Calculated properties

1. GaAg5 [C2/m]: r2SCAN elastic modulus c44 44.1 GPa, elastic modulus c55 19.6 GPa, elastic modulus c66 38.1 GPa, elastic modulus c15 14.1 GPa, elastic modulus c25 3.1 GPa, elastic modulus c35 -16.3 GPa
2. Pt4Sc3 [R-3]: r2SCAN elastic modulus c15 1.2 GPa
3. Ti2ZrN4 [Cmcm]: r2SCAN elastic modulus c11 640 GPa, elastic modulus c12 105 GPa, elastic modulus c13 132 GPa, elastic modulus c22 480 GPa, elastic modulus c23 175 GPa, elastic modulus c33 408 GPa
4. ZnCuNi3La [P2/m]: r2SCAN elastic modulus c46 -17.3 GPa
5. Sc2Zr3Ni2 [C2/m]: r2SCAN elastic modulus c11 123 GPa, elastic modulus c12 71.3 GPa, elastic modulus c13 74.5 GPa, elastic modulus c22 149 GPa, elastic modulus c23 73.4 GPa, elastic modulus c33 136 GPa
6. ordered Sr1.5Ca1.5Pd2 [Amm2]: r2SCAN elastic modulus c44 16.2 GPa, elastic modulus c55 23.3 GPa, elastic modulus c66 22.6 GPa
7. Mo4Sc [I4/m]: r2SCAN elastic modulus c11 295 GPa, elastic modulus c12 164 GPa, elastic modulus c13 122 GPa, elastic modulus c33 366 GPa, elastic modulus c44 56.0 GPa, elastic modulus c66 85.4 GPa
8. Sc2LaO2N [P-3m1]: r2SCAN elastic modulus c11 341 GPa, elastic modulus c12 81.8 GPa, elastic modulus c13 98.2 GPa, elastic modulus c33 294 GPa, elastic modulus c44 124 GPa, elastic modulus c14 0.2 GPa